Compound & Symmetry & Theory & Result \\
\hline
hexagonal CaZrO₂ & P6₃/mmc, #194 & r2SCANh & cell volume (Z = 2) 100.0 Å³ \\
ZnGa2Te4 & P-42m & LAK & cell volume 227.3 Å³; number of atoms in the cell 7; volume per atom 32.48 Å³ \\
tetragonal GaB₂N₂P & I4̄m2, #119 & r2SCAN & cell volume 115.7 Å³; number of formula units Z 2 \\
triclinic La₂Si₃ & P1̄, #2 & r2SCAN & cell volume (Z = 4) 483.2 Å³ \\